Simulation summary

r²SCAN with HSE06 band edges gives Sc on top of H-terminated diamond(100) (remark: this method failed its lab check) a Schottky barrier to the conduction band of 4.42 eV and a Schottky barrier to the valence band of 0.87 eV.